* orthorhombic Cu<sub>4</sub>Ni<sub>3</sub>Ir in #35: MACE-MPA-0 (machine-learned potential) lowest zone-center optical phonon frequency (negative if imaginary) 93.07 cm^-1
* Y4AsS3 in Pm-3m: r²SCAN reflectance at a wavelength of 450 nm 11 %, reflectance at a wavelength of 550 nm 23 %, reflectance at a wavelength of 633 nm 70 %, reflectance at a wavelength of 650 nm 73 %
* NiAs (10-10) [P6<sub>3</sub>/mmc] on a BiOCl (001) [P4/nmm] substrate: r2SCAN+rVV10 shortest interfacial contact distance 3.15 angstrom
* BAs<sub>0.036</sub>N<sub>0.964</sub> in #194, statistically disordered mixed crystal: HSE06 (remark: The cell didn't keep the structure that is given, since its atoms moved up to 1.1 Å from their sites and the atoms of one kind of site moved 0.17 Å together, so its values are those of a distorted form) theoretical E<sub>g</sub>^SOC 4.65 eV
* orthorhombic Ba<sub>5</sub>Si<sub>2</sub>N<sub>6</sub> in #19: r²SCAN electron–LO-phonon coupling constant α<sub>e</sub> 1.94, polaron binding energy for electrons 89 meV, polaron mass for electrons 1.2 mₑ, averaged LO-phonon energy E<sub>LO</sub> 45 meV
* Ba3Te2O9 in P63/mmc: r²SCAN relative change in cell parameter a (%) for a relative volume change of 1% 0.29, percent c-axis strain at 1% volumetric strain 0.42
* LiCa5BiS2F10 in I4mm: r²SCAN magnetic moment 0.0 Bohr magnetons per atom
* trigonal ordered Hf<sub>0.5</sub>Zr<sub>1.5</sub>C in #164: r²SCAN formation energy -0.7 eV atom⁻¹
* monoclinic GaInAg<sub>2</sub>Te<sub>2</sub>Se<sub>2</sub> in #5: r2SCAN + spin-orbit coupling (remark: The undoped crystal's own electrons and holes change the coefficient by 10 μV/K or more up to 10¹⁸ per cm³ at 600 K and up to 10¹⁹ at 900 K, and the second set's often at heavier doping and lower temperature too. Those values, of which some even have their sign reversed, hang on the gap, and on giving electrons and holes the same relaxation time. r2SCAN usually makes a gap too narrow. HSE06 gives these bands a gap of 0.99 eV) intrinsic thermopower along the most conductive direction at 300 K -702 μV/K, intrinsic thermopower along the most conductive direction at 600 K -362 μV/K, intrinsic thermopower along the most conductive direction at 900 K -247 μV/K, intrinsic Seebeck coefficient along the second most conductive axis at 300 K -694 μV/K, intrinsic Seebeck coefficient along the second most conductive axis at 600 K -355 μV/K, intrinsic Seebeck coefficient along the second most conductive axis at 900 K -242 μV/K
* monoclinic PuPm<sub>2</sub>Sr<sub>3</sub>N<sub>6</sub> in #12: HSE06 (remark: 4f levels left out) theoretical energy gap 1.3 eV
* Pr2CuSi in P21/m, (100) surface: r²SCAN E<sub>vac</sub> − E<sub>F</sub> 2.7 eV
* Mg2CdSnCl8 in P2/m: HSE06 theoretical smallest valence-to-conduction band separation at the same k-point 4.28 eV, theoretical E<sub>g</sub>^SOC 3.74 eV, theoretical lowest direct bandgap including spin-orbit interaction 4.25 eV
* monoclinic HfSc<sub>2</sub>Se<sub>4</sub> in #12: r²SCAN average Bader volume of Sc 11.1 Å³, average Bader volume of Hf 14.6 Å³, average Bader volume of Se 31.0 Å³
* monoclinic InCd<sub>3</sub>Ba<sub>2</sub> in #8: r²SCAN formation energy -0.5 eV atom⁻¹
* tetragonal AlZnIr<sub>2</sub> in #123: PBEsol + spin-orbit coupling plasma frequency along the a axis 6.4 eV, Drude plasma energy ħω_p in the c direction 5.8 eV
* Ag2FeNpO6 in C2/m: r2SCAN+U shifted to the HSE06 gap theoretical absorption onset energy minus bandgap 0.17 eV, direct-transition absorption onset at α = 10 × 10⁴ cm⁻¹ 2.45 eV, 589 nm absorption coefficient due to k-conserving transitions 0.49 per μm, theoretical maximum power conversion efficiency of a 0.5 μm thick solar cell from direct absorption 18.5 %